Simulation summary

Within r²SCAN+rVV10, monoclinic (NH<sub>4</sub>)<sub>3</sub>Zr<sub>2</sub>(SO<sub>4</sub>)F<sub>9</sub>·2H<sub>2</sub>O [C2/m] is found to have a hole mass (along b) of 12 m_e and a hole mass (along a) of 26 m_e.

Within r²SCAN+rVV10, C10H9O3N2Cl·H2O [P1] is found to have a hole mass (along a) of 1.6 m_e and a hole mass (at 7° from c) of 8.6 m_e.

tetragonal Sn<sub>2</sub>ZnCdAs<sub>4</sub> [I-4] was studied in r²SCAN+rVV10, where its hole mass (in the ab plane) equals 0.42 m_e and its hole mass (along c) equals 0.40 m_e.

triclinic C<sub>12</sub>H<sub>14</sub>ClNO<sub>2</sub>S [P-1] was studied in r²SCAN+rVV10, where its hole mass (at 20° from b) equals 6.5 m_e and its hole mass (at 22° from the normal to the bc plane) equals 32 m_e.

orthorhombic PbKBrF<sub>2</sub> [Cmcm] was studied in r2SCAN, where its hole mass (along a) equals 2.1 m_e, its hole mass (along c) equals 2.8 m_e and its hole mass (along b) equals 8.5 m_e.

C8H8FNO [Cc] was studied in r²SCAN+rVV10, where its hole mass (along a) equals 1.2 m_e.

monoclinic C<sub>10</sub>H<sub>8</sub>N<sub>4</sub>O<sub>14</sub>SYb<sub>2</sub> [C2/c] was studied in r²SCAN+rVV10, where its hole mass (along c) equals 2.2 m_e, its hole mass (along b) equals 7.0 m_e and its hole mass (normal to the bc plane) equals 39 m_e.

rhombohedral KSn<sub>2</sub>P<sub>3</sub>O<sub>12</sub> [R-3c] was studied in r2SCAN, where its hole mass (in the ab plane) equals 2.0 m_e and its hole mass (along c) equals 6.2 m_e.

Li5SbS [P4/mmm] was studied in r2SCAN, where its hole mass (in the ab plane) equals 0.22 m_e and its hole mass (along c) equals 5.9 m_e.

monoclinic NpTl<sub>2</sub>Li<sub>2</sub>S<sub>4</sub> [C2/m] was studied in r2SCAN, where its hole mass (along b) equals 1.9 m_e, its hole mass (at 9° from the normal to the ab plane) equals 4.9 m_e and its hole mass (at 9° from a) equals 9.9 m_e.

triclinic MoLuO<sub>4</sub>Cl [P-1] was studied in r2SCAN, where its hole mass (along c) equals 0.66 m_e and its hole mass (normal to the bc plane) equals 30 m_e.

orthorhombic InYS<sub>3</sub> [Ama2] was studied in r²SCAN+rVV10, where its hole mass (along b) equals 0.63 m_e, its hole mass (along a) equals 1.7 m_e and its hole mass (along c) equals 3.3 m_e.

Within r²SCAN+rVV10, monoclinic CHF<sub>2</sub>KO<sub>4</sub>S<sub>2</sub> [P2<sub>1</sub>/c] is found to have a hole mass (at 13° from c) of 17 m_e and a hole mass (along b) of 19 m_e.

Ru(HF2)F4 [P-1] was studied in r²SCAN+rVV10, where its hole mass (at 18° from the normal to the ab plane) equals 18 m_e and its hole mass (at 11° from [110]) equals 24 m_e.

orthorhombic SnAl<sub>2</sub>O<sub>4</sub> [Ama2] was studied in r2SCAN, where its hole mass (along c) equals 2.0 m_e, its hole mass (along b) equals 2.5 m_e and its hole mass (along a) equals 5.6 m_e.

monoclinic SnGaCsS<sub>4</sub> [P2<sub>1</sub>/m] was studied in r²SCAN+rVV10, where its hole mass (along b) equals 0.40 m_e and its hole mass (along a) equals 3.0 m_e.

monoclinic Nb<sub>2</sub>NiMg<sub>2</sub>O<sub>8</sub> [C2/c] was studied in r²SCAN+U, where its hole mass (along c) equals 1.6 m_e, its hole mass (along b) equals 4.1 m_e and its hole mass (along a) equals 9.4 m_e.

monoclinic CdSb<sub>2</sub>S<sub>3</sub>Br<sub>2</sub> [C2/m] was studied in r²SCAN+rVV10, where its hole mass (along b) equals 1.3 m_e, its hole mass (at 12° from a) equals 2.4 m_e and its hole mass (at 12° from the normal to the ab plane) equals 6.1 m_e.

UB12H12 [P31c] was studied in r2SCAN, where its hole mass (in the ab plane) equals 7.1 m_e.

monoclinic CaAl<sub>2</sub>N<sub>8</sub>H<sub>16</sub> [Pc] was studied in r²SCAN+rVV10, where its hole mass (along a) equals 1.4 m_e, its hole mass (along b) equals 31 m_e and its hole mass (along c) equals 44 m_e.

monoclinic AgCs<sub>3</sub>Se [P2<sub>1</sub>/m] was studied in r²SCAN+rVV10, where its hole mass (at 18° from the normal to the ab plane) equals 0.85 m_e, its hole mass (along b) equals 0.99 m_e and its hole mass (at 18° from a) equals 3.1 m_e.

rhombohedral WZnF<sub>6</sub> [R-3] was studied in r²SCAN+U, where its hole mass (in the ab plane) equals 7.5 m_e and its hole mass (along c) equals 13 m_e.

orthorhombic Ca<sub>3</sub>Te<sub>2</sub>Se [Immm] was studied in r²SCAN+rVV10, where its hole mass (along a) equals 0.24 m_e, its hole mass (along c) equals 0.76 m_e and its hole mass (along b) equals 0.89 m_e.

Within r²SCAN+rVV10, orthorhombic CdBiSe<sub>2</sub>Br [Pnma] is found to have a hole mass (along a) of 1.4 m_e, a hole mass (along c) of 2.0 m_e and a hole mass (along b) of 2.2 m_e.

monoclinic IrHoF<sub>7</sub> [P2<sub>1</sub>] was studied in r2SCAN, where its hole mass (along [101]) equals 21 m_e and its hole mass (along b) equals 26 m_e.

Within r2SCAN, Li4US5 [I4/m] is found to have a hole mass (in the ab plane) of 1.7 m_e and a hole mass (along c) of 1.8 m_e.

Within r2SCAN, green phase CuYb<sub>2</sub>BaO<sub>5</sub> is found to have a hole mass (along a) of 0.99 m_e, a hole mass (along b) of 1.9 m_e and a hole mass (along c) of 20 m_e.

Within r2SCAN, rhombohedral Cu<sub>3</sub>CeCs<sub>2</sub>F<sub>12</sub> [R-3m] is found to have a hole mass (in the ab plane) of 12 m_e.

Within r²SCAN+U, tetragonal NiRbFr<sub>2</sub>F<sub>6</sub> [I4/mmm] is found to have a hole mass (in the ab plane) of 27 m_e and a hole mass (along c) of 1.3 m_e.

Within r²SCAN+rVV10, triclinic C<sub>11</sub>H<sub>9</sub>FN<sub>2</sub>O<sub>2</sub> [P-1] is found to have a hole mass (at 4° from a) of 2.6 m_e, a hole mass (at 11° from b) of 8.2 m_e and a hole mass (at 9° from the normal to the ab plane) of 12 m_e.

Within r²SCAN+rVV10, C8H16BaN4O9S2 [P-1] is found to have a hole mass (along [110]) of 3.5 m_e, a hole mass (at 10° from the normal to the ab plane) of 18 m_e and a hole mass (at 10° from [1−10]) of 22 m_e.

Within r2SCAN, rhombohedral SrBa<sub>2</sub>TeO<sub>6</sub> [R-3] is found to have a hole mass (in the ab plane) of 4.3 m_e and a hole mass (along c) of 4.0 m_e.